Calculated properties

When BaLaNiO4 in Cmcm is calculated with PBEsol+DMFT, the electronic specific-heat coefficient γ is 7.567 mJ/(mol K²). When Ti4AuAg in P4/mmm is calculated with PBEsol+DMFT, the electronic specific-heat coefficient γ is 8.046 mJ/(mol K²). When the Pd2B (001) surface in Pnnm (6.2 Å film) is calculated with PBEsol+DMFT, the electronic specific-heat coefficient γ is 3.759 mJ/(mol K²). We ran PBEsol+DMFT on Cu3Au-type TiIr3 (at 20 GPa) and found that its electronic specific-heat coefficient γ is 6.352 mJ/(mol K²). We ran PBEsol+DMFT on Ca2Co3Pb in R-3m and found that its electronic specific-heat coefficient γ is 76.86 mJ/(mol K²). When vanadium mononitride (VN) in I4/mmm (on the lattice of MnN) is calculated with PBEsol+DMFT, the electronic specific-heat coefficient γ is 6.930 mJ/(mol K²). In experiments on unstrained VN (B1, Fm-3m), the Sommerfeld coefficient is 8.6 mJ/(mol K²) (low-temperature specific heat). When YCoNi3Sn6 in Cm (-3% biaxial strain in the (001) plane) is calculated with PBEsol+DMFT, the electronic specific-heat coefficient γ is 17.41 mJ/(mol K²). We ran PBEsol+DMFT on CuNiAl12 in R-3 and found that its electronic specific-heat coefficient γ is 13.43 mJ/(mol K²). When VMnSi2 in F-43m is calculated with PBEsol+DMFT, the electronic specific-heat coefficient γ is 30.016 mJ/(mol K²). When TiTa2C3 in C2/m is calculated with PBEsol+DMFT, the electronic specific-heat coefficient γ is 4.410 mJ/(mol K²). We ran PBEsol+DMFT on TiVSn2S8 in P2/m and found that its electronic specific-heat coefficient γ is 32.38 mJ/(mol K²). We ran PBEsol+DMFT on Zr2Co2NiIr in C2/m and found that its electronic specific-heat coefficient γ is 22.536 mJ/(mol K²).